First-principles data

When Ta7N9 (space group P321) is calculated with r²SCAN, the volume of the conventional unit cell (Z = 1) is 179.7 Å³ and the volume per atom is 11.23 Å³.
We ran GGA-PBE on Cr$_{4}$V (space group I4/mmm) and found that its unit cell volume is 118.6 Å³ and its number of atoms in the cell is 10.
We ran r²SCAN on Tl$_{3}$Th (space group Pm$\bar{3}$m) and found that its unit cell volume is 110.9 Å³ and its number of formula units Z is 1.
When IrNaSe$_{2}$ (space group P$\bar{3}$m1) is calculated with r2SCAN+rVV10, the cell volume V (4 atoms) is 80.84 Å³ and the volume per atom is 20.21 Å³.